Simulation summary

When ordered AlP0.5Sb0.5 (R3m) (-1.2% biaxial strain parallel to (0001)) is calculated with PBEsol on HSE06 bands with spin–orbit coupling, the one-third of the trace of the electron mobility tensor at 300 K is 370.3 cm² V⁻¹ s⁻¹ and the mean electron mobility in the plane of strain at 300 K is 360.3 cm² V⁻¹ s⁻¹.
When CuPt-ordered In0.5Al0.5P (R3m) (+2% uniaxial strain parallel to [0001]) is calculated with PBEsol on HSE06 bands with spin–orbit coupling, the one-third of the trace of the electron mobility tensor at 300 K is 329.8 cm² V⁻¹ s⁻¹, the electron mobility along the stress direction at 300 K is 447.1 cm² V⁻¹ s⁻¹, the μn (⊥ stress, avg., 300 K) is 271.1 cm² V⁻¹ s⁻¹, the isotropically averaged hole mobility (T = 300 K) is 162.7 cm² V⁻¹ s⁻¹ and the average hole mobility perpendicular to the stress at 300 K is 217.6 cm² V⁻¹ s⁻¹. As measured, In0.5Al0.5P (alloy, F-43m) has an electron mobility of 400 cm²/(V s) (1e+17 carriers per cm³, 300 K, n-type, Se-doped).